Computed values

Task: estimate the r²SCAN result for Na2HgS2 (space group Pbca).
Answer: average QTAIM atomic volume of Na 10.0 Å3, average QTAIM atomic volume of Hg 30.1 Å3 and average QTAIM atomic volume of S 36.8 Å3

Q: What does HISS give for SrMg2H6 (space group P-31m) (biaxially strained by -2.25% in the (11-20) plane)?
A: The calculated Eg is 4.47 eV.

Task: estimate the TPSS result for MgAg2SnTe4 (space group I-42m) (remark: doubtful: it includes the strain energy of another functional's geometry).
Answer: formation energy from the elements -0.28 eV per atom

Q: What does r²SCAN give for CuSc15O16(SeO3)8 (space group P1)?
A: The V/N is 13.3 Å³ per atom.

Task: estimate the r2SCAN+rVV10 result for Cu replacing Nb (site 2 of 2) in niobium diselenide (NbSe2) (space group P63/mmc) (1 out of 12).
Answer: substitutional energy 4.00 eV

Q: What does r²SCAN give for LiNi2Sn (space group Fm-3m)?
A: The unscreened free-electron (Drude) plasma energy is 6.50 eV, the lowest plasmon energy is 15.17 eV, the plasmonic figure of merit −ε′/ε″ at 633 nm is 0.41, the solar absorptance of an opaque sample is 39 %, the visible light transmittance of a 10 nm film is 42 % and the mean imaginary dielectric constant ε₂ due to interband transitions at wavelengths of 800 to 2500 nm is 9.5.

Task: estimate the r²SCAN result for NbVRu2Sb2 (space group Pm).
Answer: me* 0.49 m_e

Q: What does r²SCAN give for DyPtSb (space group F-43m) (remark: signs depend on the cell's orientation)?
A: The piezoelectric tensor component e14 is 0.34 C/m².